Within r2SCAN+U and HSE06, MoY₂O₅ (No. 62) is found to have a highest polar longitudinal frequency of 686 cm-1.
Within r2SCAN+U, Np₃NaCs₄O₁₂ (No. 139) is found to have an electrons per atom (filled shells, Cs 5p) of 5.9, a band centre from the valence band top (filled shells, Cs 5p) of -6.18 eV, an electrons per atom (filled shells, Np 6d) of 1.7, a band centre from the valence band top (filled shells, Np 6d) of -3.20 eV, an electrons per atom (filled shells, Np 5f) of 3.6 and a band centre from the valence band top (filled shells, Np 5f) of -1.63 eV.
CsBe2GaF8 (R-3m) was studied in DFT-r2SCAN, where its electron density of states mass equals 0.69 m_e, its effective density of conduction states at 300 K equals 1.4e+19 per cm³, its distance to the next conduction band equals 2.33 eV, its hole mass equals 5.8 m_e, its hole density of states mass equals 11 m_e and its effective density of valence states at 300 K equals 8.9e+20 per cm³.
Y₂La (No. 12) was studied in DFT-r2SCAN, where its states at the Fermi level equals 0.96 per eV per atom.
Within r2SCAN+rVV10, the tetragonal CuAlS₂ (110)/rhombohedral GeTe (11-20) interface is found to have a work of separation of 0.355 J/m², a shortest distance across of 2.63 Å and an interface dipole of 0.872 eV.
Within r2SCAN+rVV10, CaLa2Te4 (P2/m) is found to have a vibrational free energy (50 K) of 18 meV/atom, a vibrational free energy (100 K) of 10 meV/atom, a vibrational free energy (200 K) of -19 meV/atom, a vibrational free energy (298 K) of -60 meV/atom, a vibrational free energy (600 K) of -231 meV/atom and a vibrational free energy (1000 K) of -518 meV/atom.
Within DFT-r2SCAN, AlIrMnCr (No. 216) is found to have an electrons per atom (filled shells, Cr 3d) of 5.1, a band centre from the Fermi level (filled shells, Cr 3d) of -2.48 eV, an electrons per atom (filled shells, Mn 3d) of 5.5, a band centre from the Fermi level (filled shells, Mn 3d) of -2.95 eV, an electrons per atom (filled shells, Ir 5d) of 8.1 and a band centre from the Fermi level (filled shells, Ir 5d) of -3.33 eV.
Zn₂Cu₂CaSr (No. 164) was studied in DFT-r2SCAN, where its reflectance (450 nm) equals 70 %, its reflectance (550 nm) equals 68 %, its reflectance (633 nm) equals 67 % and its reflectance (650 nm) equals 68 %.
NbTi₂Al₂LiO₁₀ (No. 38) was studied in DFT-r2SCAN, where its electronic permittivity equals 4.17, its lowest optical vibration at Γ equals 109 cm⁻¹, its highest vibration at Γ, with the longitudinal shift equals 957 cm⁻¹, its lowest polar vibration equals 109 cm⁻¹ and its static birefringence equals 2.08.
Within DFT-r2SCAN, LaMg2InGe (I4mm) is found to have a resistivity times mean free path along worst axis of 26.2 ×10⁻¹⁶ Ω m² and a spin polarisation of current of 19 %.
Au₅RuLa₆ (No. 71) was studied in DFT-r2SCAN, where its volume equals 25.9 Å³/atom.
Within MGGAC, Cs₃SO₄Br (No. 215) is found to have a mean electron effective mass of 0.54 m_e.
Within DFT-r2SCAN, PdYBa₂O₆ (No. 225) is found to have a field gradient Vzz (Ba) of 0.00 ×10²¹ V/m², a field gradient Vzz (Y) of 0.00 ×10²¹ V/m², a field gradient Vzz (Pd) of 0.00 ×10²¹ V/m², a field gradient Vzz (O) of 10.0 ×10²¹ V/m², a field gradient's asymmetry (O) of 0.00 and a quadrupole coupling size (O) of 6.20 MHz.
A (40-1)-oriented surface of Mo₄W₅Ta₃ (No. 12) was studied in DFT-PBEsol, where its surface energy equals 3.32 J/m2.
Within r2SCAN+rVV10, the orthorhombic CaBr₂ (010)/cubic MgO (100) interface is found to have a work of separation of 0.180 J/m², a shortest distance across of 3.08 Å and an interface dipole of -0.0430 eV.
A (0001)-oriented surface of Ta₂Zn₄O₉ (No. 165) (against: CdTe) was studied in HSE06, as a correction to r2SCAN+rVV10, where its surface ionisation energy by HSE06 equals 7.02 eV and its surface electron affinity by HSE06 equals 2.26 eV.
Within DFT-PBEsol, Rh₂Cs₂SeS₃ (No. 8) is found to have a shear modulus (Hill average) of 36.25 GPa, a Young's modulus (Hill average) of 92.19 GPa, a highest zone-centre vibration of the computed cell of 324.2 cm⁻¹, an energy of mixing from CsRhSe2 and CsRhS2 in the R-3m structure of 7.117 meV/atom, a Poisson's ratio (Hill average) of 0.272 and a longitudinal speed of sound in a polycrystal of 4.380 km/s.
Holes in TiNb2O7 (Cm) was studied in HSE06+SOC (remark: The holes are so heavy that they may hop rather than move in bands, which the calculation assumes), where its Seebeck coefficient at 600 K (doping 1e+18 per cm³) equals 742 μV/K, its Seebeck coefficient at 600 K (doping 1e+19 per cm³) equals 543 μV/K, its Seebeck coefficient at 600 K (doping 1e+20 per cm³) equals 344 μV/K and its Seebeck coefficient at 600 K (doping 1e+21 per cm³) equals 135 μV/K.
A neutral F vacancy (site 1 of 3) in KFeAgF6 (C2) (27-atom cell, from the pure elements) was studied in DFT-PBEsol, where its formation energy equals 2.18 eV.
Within DFT-r2SCAN, NASICON-type silver titanium phosphate is found to have an electron self-trapping energy of 0.67 eV and a depth of the self-trapped electron's level of 1.48 eV.
CrB₂O₄ (No. 15) was studied in r2SCAN+U (remark: has imaginary modes), where its most imaginary phonon frequency equals -159 cm-1, its highest phonon frequency equals 1236 cm-1 and its highest longitudinal phonon frequency at gamma equals 1230 cm-1.
S at the F position in AuOF (No. 148) was studied in r2SCAN with HSE06 band edges, where its unpaired electrons (charge +1) equals 2, its unpaired electrons (charge 0) equals 1 and its unpaired electrons (charge -1) equals 0.00.
Within optB88-vdW, a neutral Nb-site vacancy (14-fold site) in Nb₂TiAs (No. 1) (32-atom cell, from the pure elements) (remark: doubtful: it includes the strain energy of another functional's geometry) is found to have a formation energy of 2.58 eV.
Within DFT-r2SCAN, SnV (No. 139) is found to have a log moment slope with log volume of 2.93 and a hydrostatic bulk modulus of 86.6 GPa.